Computed values

formula; symmetry; method; remark; K/G; compressional wave velocity [km/s]; transverse wave speed cT [km/s]; mean sound speed [km/s]; Debye temperature θD [K]; κph,min [W/m·K]
Au2Ca2Ba3; C2/m, no. 12; r²SCAN; metallic, and in good metals electrons carry most of the heat; 1.99; 2.34; 1.28; 1.43; 124; 0.23